Q: What does SevenNet-l3i5+D3(BJ) (machine-learned potential) give for Mg2ZnO3 (P-3m1)?
A: The cell volume (6 atoms) is 57.10 Å³ and the volume per atom is 9.516 Å³.

Task: estimate the PET-OMat-S (machine-learned potential) result for NbTaLi2S6 (R3).
Answer: cell volume (hexagonal axes, 30 atoms) 591.4 Å³

Q: What does r2SCAN meta-GGA give for Sr3CaAl2Ir2SbAsO6 (P4mm)?
A: The cell volume is 242.7 Å³, the number of atoms in the cell is 16 and the volume per atom is 15.17 Å³.

Q: What does PET-OMat-S (machine-learned potential) give for AlGaBi2 (P3m1)?
A: The cell volume is 135.2 Å³ and the number of formula units Z is 1.

Q: What does DFT (PBEsol) give for Au5Ba2Sb3 (P-4m2)?
A: The cell volume is 265.8 Å³, the number of atoms in the cell is 10 and the volume per atom is 26.58 Å³.

Task: estimate the DFT (PBEsol) result for ZnAu2Pd2 (I4/mmm).
Answer: cell volume 151.5 Å³ and number of formula units Z 2

Q: What does DFT (PBEsol) give for CuCoNb6 (Pm-3)?
A: The cell volume is 127.8 Å³ and the number of formula units Z is 1.

Q: What does DFT (PBEsol) give for Sc4CNSeS (P2/m)?
A: The cell volume (Z = 1) is 118.6 Å³.

Task: estimate the GFN1-xTB (tight binding) result for wurtzite aluminium arsenide.
Answer: cell volume (4 atoms) 86.75 Å³

Q: What does r²SCAN+rVV10 give for V2Ta3AgO13 (R-3c)?
A: The cell volume (hexagonal axes, 114 atoms) is 1375 Å³ and the volume per atom is 12.06 Å³.

Q: What does r²SCAN+U give for PdNiAg2F6 (P-1)?
A: The cell volume is 268.0 Å³, the number of formula units Z is 2 and the volume per atom is 13.40 Å³.

Task: estimate the r2SCAN meta-GGA result for Gd16Bi15SbO48 (R3).
Answer: cell volume (hexagonal axes, 240 atoms) 3816 Å³

Task: estimate the r²SCAN+U result for Cu3In2CmO6 (C2/m).
Answer: cell volume (24 atoms) 353.3 Å³

Q: What does r²SCAN+rVV10 give for VCrTe2I (Pnma)?
A: The cell volume (Z = 4) is 528.8 Å³.

Task: estimate the r2SCAN meta-GGA result for GaAl3N4 (Pmn21).
Answer: cell volume 170.2 Å³ and number of atoms in the cell 16

Task: estimate the rev-vdW-DF2 result for Hf2SiGeTe8 (Cm).
Answer: cell volume (24 atoms) 712.8 Å³ and volume per atom 29.70 Å³

Task: estimate the r²SCAN+rVV10 result for MoNaAsS (Pm).
Answer: cell volume (Z = 2) 144.3 Å³

Q: What does DFT (PBE) give for ErOBr (R-3m)?
A: The cell volume (hexagonal axes) is 410.2 Å³ and the number of atoms in the cell is 18.

Task: estimate the r²SCAN+rVV10 result for GdBr2F (P63/mmc).
Answer: cell volume 194.5 Å³ and number of atoms in the cell 8

Task: estimate the MACE-MPA-0 (machine-learned potential) result for Ti2PbBaO6 (Pm).
Answer: cell volume 132.7 Å³ and number of formula units Z 1

Q: What does HSE06 hybrid DFT give for MnFeB8 (P2/m)?
A: The cell volume (Z = 1) is 70.59 Å³.

Q: What does PBEsol+D3(BJ) give for CuCaP (P63/mmc)?
A: The cell volume is 102.6 Å³, the number of formula units Z is 2 and the volume per atom is 17.10 Å³.

Q: What does DFT (PBEsol) give for Si2GeSn (P3m1)?
A: The cell volume is 189.0 Å³ and the number of formula units Z is 2.

Q: What does PBE+D4 give for GaCuSeTe (P4/mmm)?
A: The cell volume is 80.03 Å³, the number of atoms in the cell is 4 and the volume per atom is 20.01 Å³.